Computed values

| crystal | space group | case | theory | remark | result |
|---|---|---|---|---|---|
| W2C | P-31m | - | PBEsol | - | mean atomic volume 12 A^3/atom |
| ZnAl2Se4 | Fd-3m | - | r2SCAN | - | mean polar LO phonon energy 41 meV |
| Ge7Si9 | Pm | holes | HSE06 + SOC | - | maximum PF/τ at 300 K with a Seebeck coefficient of at least 100 μV/K in magnitude 7.8 ×10¹⁰ W/(m K² s) |
| rhombohedral La2NS | R-3m | - | r2SCAN | - | ρ × λ (worst axis) 20.3 ×10⁻¹⁶ Ω m² |
| rhombohedral Ni2FeTi3(PO4)6 | R3 | - | HSE06 | - | largest unsigned sphere-projected magnetic moment among iron sites 3.45 μ_B; largest unsigned sphere-projected magnetic moment among nickel sites 1.77 μ_B |
| Cc Cu2SnS3(010) on I-42d CuGaS2(110) | - | - | r²SCAN+rVV10 with HSE06 band edges | - | valence band offset ΔE_v (positive if lower in CuGaS2) 0.641 eV; conduction band offset ΔE_c (positive if lower in CuGaS2) -0.940 eV |
| triclinic Mo2Si4O7(PO4)4 | P-1 | at 300 K | r²SCAN+U | - | frequency at 50% cumulative lattice thermal conductivity 97 cm-1 |
| rhombohedral Sc2Te2S | R-3m | - | vdW-DF-C09 | - | lowest optical phonon frequency at Γ (imaginary shown as negative) 70.25 cm-1 |
| orthorhombic FeB2 | Pnma | - | HSEsol | - | calculated density 6.28 g cm⁻³ |
| monoclinic Hf4Zr2CN5 | C2/m | - | r²SCAN+SOC | - | mean density of states in a window of roughly ±0.4 eV centred on E_F 0.277 states/eV per atom |
| rhombohedral La2AgC | R-3m | - | r²SCAN+SOC | - | formation energy -0.2 eV/atom |
| GaAl2P2As | I-4m2 | +3% biaxial strain in the (001) plane | r2SCAN | - | theoretical band gap 1.5 eV |
| orthorhombic SiS | Cmc21 | +3% biaxial strain in the (010) plane | HSE06+D3(BJ) | doubtful | theoretical band gap 0.5 eV |
| monoclinic V2RuPt8 | C2/m | - | r2SCAN | - | V_zz(V) -1.64 ×10²¹ V/m²; abs(C_Q) for V 2.07 MHz; highest nuclear quadrupole resonance frequency of vanadium 0.443 MHz; V_zz(Ru) -2.12 ×10²¹ V/m² |
| rhombohedral Li3Au3In2 | R3m | - | r2SCAN | - | Fermi-level density of states 0.27 per eV per atom |
| Zr10RhSnSb4 | I422 | 121Sb Mössbauer spectrum | r2SCAN | - | Sb IS vs. InSb 2.22 mm/s; Sb Mössbauer quadrupole coupling constant e²qQ -5.39 mm/s; V_zz(Sb) 12.3 ×10²¹ V/m²; EFG asymmetry parameter η at the Sb site 0.83 |
| tetragonal VRhPdZn | P4mm | - | r2SCAN | - | ρ × λ (worst axis) 21.9 ×10⁻¹⁶ Ω m² |
| La3Rh4P4 | Immm | - | r2SCAN | - | Fermi-level density of states 0.38 per eV per atom |
| orthorhombic GaAlN2 | Pmc21 | - | r2SCAN | - | orientation-averaged linear CTE (1000 K) 5.8 10⁻⁶/K; orientation-averaged linear CTE (1300 K) 5.9 10⁻⁶/K |
| orthorhombic NiV2O6 | Amm2 | - | r²SCAN+U | - | mean Ni spin magnetic moment including the spin polarization it induces 2 μ_B |
| Ag2Au9Zn4 | P-3m1 | - | r2SCAN | - | electron occupation of the 4d subshell per silver atom 9.9; occupied Ag 4d band center relative to the Fermi level -4.51 eV; electron occupation of the 5d subshell per gold atom 9.8; occupied Au 5d band center relative to the Fermi level -4.66 eV; electron occupation of the 3d subshell per zinc atom 10; occupied Zn 3d band center relative to the Fermi level -7.71 eV |
| cubic ScHfNiRh | F-43m | - | r2SCAN | - | Drude plasma energy ħΩ_p 5.78 eV; rms Fermi velocity ⟨v_F²⟩^(1/2) 5.23 ×10⁵ m/s; λ × ρ_0 8.02 ×10⁻¹⁶ Ω m² |
| hexagonal Ti4GeSiC2 | P-6m2 | - | r2SCAN | - | mean atomic volume 13 A^3/atom |
| Ba2In2O5 | Pmm2 | (010) surface, ending in half a plane of InO2 over Ba | r2SCAN | - | half the trace of the surface stress tensor (tensile positive) 1.8 N/m |